Calculated properties

Task: estimate the r2SCAN+rVV10 and r2SCAN result for BaLaAgTe3 (space group Cmcm).
Answer: wavenumber ν̃ of the most intense IR line 109 cm-1, intensity of the strongest IR band 287 km/mol, infrared intensity sum 962 km/mol and wavenumber of the highest-lying longitudinal polar phonon 163 cm-1

Task: estimate the r²SCAN result for rocksalt gallium monotelluride (space group Fm-3m) (4 GPa).
Answer: near-Fermi-level density of states (DOS, window half-width ≈ 0.2 eV) 0.357 states/eV per atom and average Fermi velocity 12.42 10⁵ m/s

Task: estimate the r²SCAN result for monoclinic Al2In3As5 (space group C2/m).
Answer: mean bond length between the As site and its 6 nearest neighbours 2.767 Å

Task: estimate the r²SCAN result for Ca2MgMoO6 (space group C2/m).
Answer: electron DOS effective mass 2.4 m_e, N_C (300 K) 9.3e+19 per cm³, gap to the next-higher conduction band 0.19 eV, effective hole mass 2.2 m_e, hole DOS mass m_dh 3.3 m_e and effective density of states in the valence band at room temperature 1.5e+20 per cm³

Q: What does r²SCAN give for orthorhombic AlSc3Ge2 (space group Immm)?
A: The Ge quadrupolar coupling magnitude is 23.6 MHz and the highest Ge NQR frequency is 3.63 MHz.

Q: What does r²SCAN give for a substitutionally disordered alloy of BaMo0.65W0.35O4 (space group I41/a)?
A: The ΔE_mix is 0.1 meV/atom, the regular-solution interaction parameter is 0.002 eV per shared site, the calculated density is 5.41 g/cm^3 and the volume expansion relative to Vegard's rule is 0.0 %.

Q: What does r2SCAN+rVV10 shifted to the HSE06 gap give for triclinic C11H12Br2N2Pd (space group P-1)?
A: The calculated optical absorption onset relative to E_g is 0.32 eV, the threshold energy for direct absorption of 10 per micrometer is 3.71 eV, the direct contribution to the absorption coefficient at 589 nm is 0.00 per μm and the ideal solar conversion efficiency of a 0.5 micron thick PV cell without phonon-assisted absorption is 10.4 %.

Task: estimate the r2SCAN+rVV10 shifted to the HSE06 gap result for triclinic C18H20N2NiO4 (space group P-1).
Answer: refractive index at 589 nm in a direction 26° from the b axis 1.57, n(589 nm) at 14° from c 1.94 and refractive index at 589 nm in a direction 37° from the a axis 2.20

Q: What does r2SCAN+rVV10 give for tetragonal indium monophosphide (InP) (space group P42/mnm)?
A: The in-plane (ab) electron effective mass is 0.10 m_e and the electron m* (∥ c) is 0.091 m_e.
Measurements on InP (F-43m) find an electron mass of 0.08 m_e (300 K) and an electron mass of 0.077 m_e (conductivity).

Q: What does r²SCAN give for tetragonal SnPd3La2Ge4 (space group P-4m2)?
A: The interband imaginary permittivity ε″ at 3 eV is 13 and the interband imaginary permittivity ε″ at 5 eV is 8.3.

Task: estimate the r2SCAN+rVV10 result for monoclinic Na2CaP2S6·8H2O (space group C2/c).
Answer: H 1s electron count per atom (filled states) 0.4, DOS-weighted average of E − E_VBM over occupied H 1s states -7.64 eV, P 3p electron count per atom (filled states) 2.1, DOS-weighted average of E − E_VBM over occupied P 3p states -4.39 eV, O 2p electron count per atom (filled states) 5.0 and DOS-weighted average of E − E_VBM over occupied O 2p states -4.95 eV

Task: estimate the r²SCAN result for Y4MgAg5 (space group P4/mmm).
Answer: Y 4d electron count per atom (filled states) 2.2, Y 4d-band center vs. E_F (occupied states) -1.93 eV, Ag 4d electron count per atom (filled states) 9.8 and Ag 4d-band center vs. E_F (occupied states) -5.24 eV

Q: What does r²SCAN give for trigonal MgCa2BaSi2O8 (space group P-3)?
A: The nearest-neighbour Si–O distance is 1.60 Å, the nearest-neighbour Mg–O distance is 2.07 Å, the nearest-neighbour Ca–O distance is 2.26 Å and the nearest-neighbour Ba–O distance is 2.79 Å.

Q: What does r²SCAN give for tetragonal Ga2Rh2Y (space group P4/nmm)?
A: The EFG tensor eigenvalue V_zz for Y is 0.48 ×10²¹ V/m² and the asymmetry parameter η of the Y EFG tensor is 0.00.

Q: What does r²SCAN give for orthorhombic ZrSc2N3 (space group Immm)?
A: The wavelength of the dip in R(λ) is 570 nm and the reflectivity at the dip is 1 %.

Task: estimate the PET-OMAD-S (machine-learned potential) result for Sc2CSe (space group P63/mmc).
Answer: E_f -1.2 eV/atom

Q: What does r2SCAN+rVV10 with HSE06 band edges give for P4/mbm Hf3Ge2(110) on Cmcm Al2TiO5(010) (remark: this method failed a lab check: a barrier's change between two metals on one substrate)?
A: The electron barrier height is 0.44 eV and the hole barrier height is 4.28 eV.

Q: What does PBEsol give for rhombohedral GeCrF6 (space group R-3)?
A: The transverse sound velocity v_t of the polycrystalline aggregate is 2.199 km/s and the Debye temperature (elastic) is 302.0 K.

Task: estimate the r²SCAN result for Hf7ZrO16 (space group P1) (at 300 K).
Answer: 50% thermal conductivity accumulation frequency at 100 nm grain size 81 cm-1 and 90% thermal conductivity accumulation frequency at 100 nm grain size 354 cm-1

Q: What does r2SCAN+rVV10 give for triclinic C10H13CuN3O6 (space group P-1)?
A: The magnetization M is 0.0 μB per atom.

Q: What does r²SCAN give for monoclinic AuSr2AsO6 (space group C2/m) (under biaxial strain of +1.5% in the (010) plane)?
A: The directionally averaged hole effective mass (harmonic mean) is 3.187 m_e, the E_strain is 3.704 meV/atom and the mean in-plane normal stress in the tension-positive convention is 3.213 GPa.

Task: estimate the PBEsol result for rhombohedral MoCo2Si3 (space group R3m).
Answer: lowest q = 0 optical phonon frequency ν_opt (minus sign if imaginary) 154.8 cm-1

Task: estimate the r²SCAN result for hexagonal Cr2TaB6 (space group P6/mmm).
Answer: absolute local spin moment on Cr including SOC 2.15 μ_B

Task: estimate the r2SCAN+rVV10 with HSE06 band edges result for Fe_Mg in tetragonal Cd2HgMgSe4 (space group I-42m) (in the growth regime where the defect forms most readily).
Answer: formation energy at the VBM for charge state +2 -0.13 eV, formation energy at the VBM for charge state +1 -0.70 eV, formation energy at the VBM for charge state 0 0.25 eV and formation energy at the VBM for charge state -1 2.38 eV

Task: estimate the r²SCAN result for monoclinic Au2AgBa2 (space group C2/m).
Answer: modulus of rigidity (G) 14.7 GPa, elastic modulus 38.5 GPa, lateral contraction ratio ν 0.31, calculated density 8.30 g/cm^3, modulus of hydrostatic compression 32.7 GPa and A^U 0.26

Q: What does r²SCAN give for cubic PdV7 (space group Im-3m)?
A: The calculated density is 7.21 g/cm^3, the E_hull (compound itself excluded from the hull) is 36 meV/atom, the atomization energy per atom is 4.66 eV/atom and the N(E_F) is 0.89 per eV per atom.

Q: What does HSE06 with spin–orbit coupling give for electrons in Cs3As5O9 (space group P31m)?
A: The maximum S²σ/τ at room temperature is 3.6 ×10¹⁰ W/(m K² s), the maximum S²σ/τ at 600 K is 9.9 ×10¹⁰ W/(m K² s) and the maximum S²σ/τ at 900 K is 16 ×10¹⁰ W/(m K² s).

Task: estimate the HSE06 with spin–orbit coupling result for orthorhombic ScGeSe3 (space group Cmc21).
Answer: thermoelectric power of the undoped crystal at room temperature 3 μV/K, thermoelectric power of the undoped crystal at 600 K 4 μV/K and thermoelectric power of the undoped crystal at 900 K 3 μV/K

Q: What does r2SCAN+rVV10 give for orthorhombic TiSi(001) on monoclinic Cu2SnS3(010)?
A: The shortest film–substrate distance is 2.17 Å and the interface dipole Δ is -0.890 eV.

Q: What does r2SCAN+U give for rhombohedral NiCuF6 (space group R-3)?
A: The ratio of bulk modulus to shear modulus is 0.99, the longitudinal elastic wave velocity (v_l) is 4.94 km/s, the sound velocity v_T (shear mode) is 3.24 km/s, the Debye-averaged speed of sound is 3.55 km/s, the T_Debye is 472 K and the minimum lattice thermal conductivity is 1.3 W m-1 K-1.

Task: estimate the r²SCAN result for orthorhombic Rh2CrTi3 (space group Cmmm).
Answer: stiffness coefficient c11 303 GPa, stiffness coefficient c12 165 GPa, stiffness coefficient c13 134 GPa, stiffness coefficient c22 316 GPa, stiffness coefficient c23 128 GPa and stiffness coefficient c33 335 GPa

Q: What does r²SCAN give for orthorhombic NiNbP2 (space group Pnma)?
A: The maximum phonon energy is 54 meV.